First-principles data

MgGaScSe2Te2 (space group C2) / PBEsol (remark: doubtful) / mean electronic relative permittivity: 7.654 / long-wavelength refractive index (mean over directions): 2.767
titanite-type CaO5Si2 / PBEsol / mean electronic relative permittivity: 3.324 / long-wavelength refractive index (mean over directions): 1.823
HfNb2O10W (space group P4mm, tetragonal) / PBEsol / mean electronic relative permittivity: 4.840 / long-wavelength refractive index (mean over directions): 2.200
H6Mg2Pb (space group P4/mmm, tetragonal) / EV93 / mean electronic relative permittivity: 4.813 / long-wavelength refractive index (mean over directions): 2.194 / birefringence (extraordinary less ordinary index): -0.377
BrSbZn2 (space group P-4m2, tetragonal) / PBEsol (remark: doubtful) / mean electronic relative permittivity: 8.905 / long-wavelength refractive index (mean over directions): 2.984
sodium azide (NaN3) (space group I4/mcm, tetragonal) / LDA / mean electronic relative permittivity: 2.875 / long-wavelength refractive index (mean over directions): 1.696 / birefringence (extraordinary less ordinary index): -0.317; vs experiment: NaN3 (R-3m): electronic permittivity 2.2, refractive index 1.52 (along c), size of the birefringence 0.36 (at 589 nm)
RbSbTe2 (space group R-3m, rhombohedral) / PBEsol (remark: doubtful) / mean electronic relative permittivity: 13.27 / long-wavelength refractive index (mean over directions): 3.643
Cd2MgSTe2 (space group I-4m2, tetragonal) / PBEsol (remark: doubtful) / mean electronic relative permittivity: 6.908 / mean lattice thermal conductivity at 300 K: 4.394 W/(m K) / lattice thermal conductivity across the c axis at 300 K: 4.989 W/(m K) / mean lattice thermal conductivity at 300 K with a single isotope of each element: 4.479 W/(m K) / long-wavelength refractive index (mean over directions): 2.628
LaSF (space group P63/mmc) / r2SCAN+D4 / mean electronic relative permittivity: 5.210 / long-wavelength refractive index (mean over directions): 2.283 / birefringence (extraordinary less ordinary index): 0.050; vs experiment: LaSF (tetragonal, PbFCl type, P4/nmm): refractive index 2.06 (least principal value, immersion)
Mg2Sn2Se3Te (space group Cm), -3% biaxial strain in the (100) plane, other dimensions held / r2SCAN (remark: doubtful) / mean electronic relative permittivity: 15.55 / long-wavelength refractive index (mean over directions): 3.943
Be4O3Se (space group P-43m, cubic) / r2SCAN+D4 / mean electronic relative permittivity: 3.874 / long-wavelength refractive index (mean over directions): 1.968 / birefringence (extraordinary less ordinary index): 0.000
Cl6HgPb (space group R-3, rhombohedral) / PBEsol (remark: doubtful) / mean electronic relative permittivity: 6.428 / long-wavelength refractive index (mean over directions): 2.535
Ca2SiSe2S2 (space group Cc) / PBEsol / mean electronic relative permittivity: 5.780 / long-wavelength refractive index (mean over directions): 2.404
Na2Au2SnPbO4 (space group C2) / PBEsol (remark: doubtful) / mean electronic relative permittivity: 9.439 / long-wavelength refractive index (mean over directions): 3.072